A15 Ta3Au [Pm-3n] | SevenNet-0 (machine-learned potential) | volume of the conventional unit cell: 144.6 Å³ | number of formula units Z: 2
beta-Y2Si2O7 | GGA-PBEsol | volume of the conventional unit cell (22 atoms): 285.1 Å³
TeSe2O6 [Pa-3] | r²SCAN+rVV10 | volume of the conventional unit cell (36 atoms): 608.8 Å³ | volume per atom: 16.91 Å³
FeMoF6 (iron molybdenum fluoride) [P4/m] | r²SCAN+U | volume of the conventional unit cell: 120.5 Å³ | number of formula units Z: 1
LiScS2 (lithium scandium sulfide) [P-3m1] | SCAN | volume of the conventional unit cell: 72.24 Å³ | number of atoms in the cell: 4
CdZn2O3 (cadmium zinc oxide) [Fmmm] | GGA-PBEsol (remark: doubtful: it relaxed to a cell whose proportions differ from the given one's by over 8%) | volume of the conventional unit cell (24 atoms): 264.3 Å³ | volume per atom: 11.01 Å³
Mg3ZnO4 [P-43m] | GGA-PBE | volume of the conventional unit cell (8 atoms): 97.88 Å³
T′-phase Sm2CuO4 | r²SCAN | volume of the conventional unit cell (14 atoms): 183.1 Å³ | volume per atom: 13.08 Å³
CdTe (cadmium telluride) | SCAN | volume of the conventional unit cell (Z = 4): 278.8 Å³
WN (tungsten nitride) [P6_3mc] | GGA-PBEsol | volume of the conventional unit cell: 46.17 Å³ | number of formula units Z: 2
AlVCl6 [C2/c] | r²SCAN+U+rVV10 | volume of the conventional unit cell: 723.2 Å³ | number of formula units Z: 4 | volume per atom: 22.60 Å³
Lu2Si2Se7 [C2/m] | r²SCAN | volume of the conventional unit cell (22 atoms): 605.8 Å³
Zn2CdHgS3Se [Amm2] | HSE | volume of the conventional unit cell: 375.7 Å³ | number of formula units Z: 2
K2ZnCl4 (potassium zinc chloride) [I4/mmm] | BEEF-vdW | volume of the conventional unit cell: 395.3 Å³ | number of atoms in the cell: 14 | volume per atom: 28.24 Å³
Ba2Sr2AsSe2I [P2/m] | rev-vdW-DF2 | volume of the conventional unit cell: 291.9 Å³ | number of formula units Z: 1 | volume per atom: 36.48 Å³
Fr3SnBr5 [P63/mcm] | r²SCAN+rVV10 | volume of the conventional unit cell: 733.3 Å³ | number of formula units Z: 2 | volume per atom: 40.74 Å³